Computed values

Calculations on Nb7Ni in Im-3m with BEEF-vdW yield a polycrystalline Poisson's ratio ν (Hill average) of 0.349, an aggregate compressional wave velocity VP of 5.372 km s⁻¹, a polycrystalline transverse sound velocity of 2.588 km s⁻¹ and a ΘD (elastic) of 334.9 K.